compound	symmetry	case	method	largest displacement magnitude among host-lattice atoms [Å]
NbP	P-6m2	neutral P interstitial, 36-atom cell	PBEsol	0.279
Si₄Ge₃C	P4̄3m	neutral Si vacancy, 32 atoms per supercell	LDA	0.408
ScIn₄GaN₆	C2/m	neutral N interstitial, 24 atoms per supercell	PBEsol	0.719